* ordered SnSe0.75Te0.25, atomically thin sheet, +2.25% equibiaxial in-plane strain: DFT-PBEsol electron affinity 3.63 eV